Calculated properties

crystal, symmetry, theory, remark, result
MnSi, Pm3̄m, MS2, -, unit cell volume 21.13 Å³; number of formula units Z 1; volume per atom 10.56 Å³
CuPO₂, I4̄2d, HSE, doubtful: it relaxed to a cell whose proportions differ from the given one's by over 8%, unit cell volume 193.4 Å³; number of atoms in the cell 16
AgHg₂TlSe₂S₂, Cm, PET-MAD-S 1.6 (machine-learned potential), -, unit cell volume 442.2 Å³; number of formula units Z 2; volume per atom 27.64 Å³
Th₃Co₂Ga₄Ge₃, Cmmm, r²SCAN, -, unit cell volume (24 atoms) 468.0 Å³
Zr3Se5, C2/m, r2SCAN+rVV10, -, unit cell volume (128 atoms) 3077 Å³
foordite (SnNb₂O₆), -, AM05, -, unit cell volume 468.4 Å³; number of formula units Z 4; volume per atom 13.01 Å³
SiS₂, P2₁/c, SCAN+rVV10, -, unit cell volume 273.5 Å³; number of atoms in the cell 12
Zr2FePd, P4/mmm, HSEsol, doubtful, unit cell volume (Z = 1) 70.45 Å³
ordered BeAl₀.₅Ga₀.₅SiAs₃, P1, r²SCAN, -, unit cell volume (12 atoms) 242.4 Å³; volume per atom 20.20 Å³
LaB₃O₆, P1, r²SCAN, -, unit cell volume 105.0 Å³; number of atoms in the cell 10
ZnGa₂SeS₃, Cm, r²SCAN, -, unit cell volume 302.5 Å³; number of formula units Z 2
Ti2Cr6CN3, C2, MACE-MPA-0 (machine-learned potential), -, unit cell volume (24 atoms) 245.3 Å³
AgIrO3, F-43m, r²SCAN, -, unit cell volume 1022 Å³; number of atoms in the cell 80
Hf₂ZrNbO₈, Pmm2, SevenNet-0 (machine-learned potential), -, unit cell volume (Z = 1) 135.8 Å³
PdIn2, Fm-3m, r²SCAN, -, unit cell volume (Z = 4) 261.4 Å³
La₇BiTi₈Sb₈O₄₈, P312, HSE, -, unit cell volume 970.6 Å³; number of formula units Z 1; volume per atom 13.48 Å³
BaGaON, Pca21, r²SCAN, -, unit cell volume 258.9 Å³; number of atoms in the cell 16
CaBePH, P3m1, r²SCAN, -, unit cell volume 54.38 Å³; number of formula units Z 1
CuGaSiTe₄, I4̄, GGA-PBEsol, -, unit cell volume (Z = 2) 398.0 Å³
ordered Al₀.₅Ga₀.₅P, P3m1, MACE-MPA-0 (machine-learned potential), -, unit cell volume 167.3 Å³; number of atoms in the cell 8
SrRuO3, I4/mcm, mBEEF, -, unit cell volume 244.5 Å³; number of formula units Z 4; volume per atom 12.22 Å³
Zn₂STe, R3m, LDA, -, unit cell volume (hexagonal axes) 278.6 Å³; number of formula units Z 3
NiFe, Pmmn, PET-OMat-S (machine-learned potential), -, unit cell volume 44.93 Å³; number of atoms in the cell 4
PdP₂, C2/c, GGA-PBEsol, -, unit cell volume (Z = 4) 197.0 Å³; volume per atom 16.42 Å³